{"compound": "HfTa2Mo3", "space_group": "P4/mmm, #123", "method": "r2SCAN", "reflectance at 450 nm [%]": 46, "reflectance at 550 nm [%]": 48, "reflectance at 633 nm [%]": 54, "reflectance at 650 nm [%]": 56}
{"compound": "Mg2GaAl2", "space_group": "Cmmm, #65", "method": "r2SCAN", "reflectance at 450 nm [%]": 83, "reflectance at 550 nm [%]": 82, "reflectance at 633 nm [%]": 84, "reflectance at 650 nm [%]": 85}
{"compound": "Zr2IrZn6", "space_group": "P-3m1", "method": "r2SCAN", "reflectance at 450 nm [%]": 51, "reflectance at 550 nm [%]": 52, "reflectance at 633 nm [%]": 53, "reflectance at 650 nm [%]": 54}
{"compound": "LaMgRh2", "space_group": "P4/mmm, #123", "method": "r2SCAN", "reflectance at 450 nm [%]": 49, "reflectance at 550 nm [%]": 56, "reflectance at 633 nm [%]": 56, "reflectance at 650 nm [%]": 55}
{"compound": "Sc3Pd4", "space_group": "R-3, #148", "method": "r2SCAN", "reflectance at 450 nm [%]": 41, "reflectance at 550 nm [%]": 42, "reflectance at 633 nm [%]": 45, "reflectance at 650 nm [%]": 47}
{"compound": "Sr2AgAu3Ga4", "space_group": "P-4m2, #115", "method": "r2SCAN", "reflectance at 450 nm [%]": 65, "reflectance at 550 nm [%]": 69, "reflectance at 633 nm [%]": 68, "reflectance at 650 nm [%]": 68}
{"compound": "Gd3GaO", "space_group": "Pm-3m", "method": "r2SCAN", "reflectance at 450 nm [%]": 50, "reflectance at 550 nm [%]": 56, "reflectance at 633 nm [%]": 61, "reflectance at 650 nm [%]": 61}
{"compound": "Mg6Rh", "space_group": "Cmcm, #63", "method": "r2SCAN", "reflectance at 450 nm [%]": 70, "reflectance at 550 nm [%]": 67, "reflectance at 633 nm [%]": 68, "reflectance at 650 nm [%]": 69}
{"compound": "Sc4Pd2Ga5", "space_group": "P2/m", "method": "r2SCAN", "reflectance at 450 nm [%]": 49, "reflectance at 550 nm [%]": 52, "reflectance at 633 nm [%]": 60, "reflectance at 650 nm [%]": 62}
{"compound": "ZrTaAlC", "space_group": "P-3m1, #164", "method": "r2SCAN", "reflectance at 450 nm [%]": 44, "reflectance at 550 nm [%]": 43, "reflectance at 633 nm [%]": 46, "reflectance at 650 nm [%]": 47}
{"compound": "YCo4Si6", "space_group": "I-42m, #121", "method": "r2SCAN", "reflectance at 450 nm [%]": 48, "reflectance at 550 nm [%]": 46, "reflectance at 633 nm [%]": 45, "reflectance at 650 nm [%]": 44}
{"compound": "RuRh3", "space_group": "P4/mmm, #123", "method": "r2SCAN", "reflectance at 450 nm [%]": 77, "reflectance at 550 nm [%]": 81, "reflectance at 633 nm [%]": 81, "reflectance at 650 nm [%]": 81}
{"compound": "RhInSn", "space_group": "F-43m", "method": "r2SCAN", "reflectance at 450 nm [%]": 47, "reflectance at 550 nm [%]": 42, "reflectance at 633 nm [%]": 40, "reflectance at 650 nm [%]": 41}
{"compound": "Nb2V3Ni", "space_group": "R-3m", "method": "r2SCAN", "reflectance at 450 nm [%]": 57, "reflectance at 550 nm [%]": 62, "reflectance at 633 nm [%]": 62, "reflectance at 650 nm [%]": 61}
{"compound": "La2IrGa2", "space_group": "C2/m", "method": "r2SCAN", "reflectance at 450 nm [%]": 43, "reflectance at 550 nm [%]": 47, "reflectance at 633 nm [%]": 57, "reflectance at 650 nm [%]": 58}
{"compound": "BiU2N2", "space_group": "I4/mmm, #139", "method": "r2SCAN", "reflectance at 450 nm [%]": 42, "reflectance at 550 nm [%]": 45, "reflectance at 633 nm [%]": 42, "reflectance at 650 nm [%]": 42}
{"compound": "LaNiSn", "space_group": "C2/m, #12", "method": "r2SCAN", "reflectance at 450 nm [%]": 43, "reflectance at 550 nm [%]": 47, "reflectance at 633 nm [%]": 46, "reflectance at 650 nm [%]": 46}
{"compound": "Sc2RhSi", "space_group": "Amm2, #38", "method": "r2SCAN", "reflectance at 450 nm [%]": 45, "reflectance at 550 nm [%]": 53, "reflectance at 633 nm [%]": 56, "reflectance at 650 nm [%]": 57}
{"compound": "LaAu2InSn", "space_group": "P4/nmm, #129", "method": "r2SCAN", "reflectance at 450 nm [%]": 51, "reflectance at 550 nm [%]": 51, "reflectance at 633 nm [%]": 54, "reflectance at 650 nm [%]": 53}
{"compound": "Y5AgAl2", "space_group": "I4/mcm, #140", "method": "r2SCAN", "reflectance at 450 nm [%]": 41, "reflectance at 550 nm [%]": 52, "reflectance at 633 nm [%]": 65, "reflectance at 650 nm [%]": 65}
{"compound": "Ca3Ga2Ge4", "space_group": "C2/m, #12", "method": "r2SCAN", "reflectance at 450 nm [%]": 53, "reflectance at 550 nm [%]": 52, "reflectance at 633 nm [%]": 51, "reflectance at 650 nm [%]": 51}
{"compound": "Sr2Ni3", "space_group": "Cmce", "method": "r2SCAN", "reflectance at 450 nm [%]": 51, "reflectance at 550 nm [%]": 53, "reflectance at 633 nm [%]": 55, "reflectance at 650 nm [%]": 55}
{"compound": "Ca5YSe6", "space_group": "C2/m, #12", "method": "r²SCAN+rVV10", "reflectance at 450 nm [%]": 16, "reflectance at 550 nm [%]": 13, "reflectance at 633 nm [%]": 10, "reflectance at 650 nm [%]": 9}
{"compound": "LaAu2ZnAl2", "space_group": "P-3m1, #164", "method": "r2SCAN", "reflectance at 450 nm [%]": 54, "reflectance at 550 nm [%]": 54, "reflectance at 633 nm [%]": 58, "reflectance at 650 nm [%]": 59}
{"compound": "Ag5Zn6Ga", "space_group": "Immm, #71", "method": "r2SCAN", "reflectance at 450 nm [%]": 72, "reflectance at 550 nm [%]": 75, "reflectance at 633 nm [%]": 75, "reflectance at 650 nm [%]": 75}
{"compound": "CaCu2Al3", "space_group": "Cmcm, #63", "method": "r2SCAN", "reflectance at 450 nm [%]": 65, "reflectance at 550 nm [%]": 61, "reflectance at 633 nm [%]": 59, "reflectance at 650 nm [%]": 59}
{"compound": "YbAl2Si2O8", "space_group": "P-3c1, #165", "method": "r2SCAN", "reflectance at 450 nm [%]": 9, "reflectance at 550 nm [%]": 7, "reflectance at 633 nm [%]": 7, "reflectance at 650 nm [%]": 7}
{"compound": "YGe2", "space_group": "Cmcm", "method": "r2SCAN", "reflectance at 450 nm [%]": 46, "reflectance at 550 nm [%]": 47, "reflectance at 633 nm [%]": 54, "reflectance at 650 nm [%]": 55}
{"compound": "Ba6Au5Sb", "space_group": "Immm, #71", "method": "r2SCAN", "reflectance at 450 nm [%]": 30, "reflectance at 550 nm [%]": 43, "reflectance at 633 nm [%]": 45, "reflectance at 650 nm [%]": 47}
{"compound": "TaRuP", "space_group": "Pnma, #62", "method": "r2SCAN", "reflectance at 450 nm [%]": 55, "reflectance at 550 nm [%]": 55, "reflectance at 633 nm [%]": 57, "reflectance at 650 nm [%]": 58}
{"compound": "SrAu4Al", "space_group": "Cmcm", "method": "r2SCAN", "reflectance at 450 nm [%]": 71, "reflectance at 550 nm [%]": 76, "reflectance at 633 nm [%]": 76, "reflectance at 650 nm [%]": 76}
{"compound": "Zr2Pd2Sn", "space_group": "P4/mbm, #127", "method": "r2SCAN", "reflectance at 450 nm [%]": 55, "reflectance at 550 nm [%]": 55, "reflectance at 633 nm [%]": 57, "reflectance at 650 nm [%]": 57}